First-principles data

Crystal & Symmetry & Functional & Theoretical TASK band gap indirectness (E$_{dir}$ − E$_{g}$) [eV] \\
\hline
rhombohedral Li$_{4}$YMgP$_{3}$ & R3m & TASK & 0.83 \\
monoclinic Li$_{2}$HfMoO$_{6}$ & Pc & TASK & 0.12 \\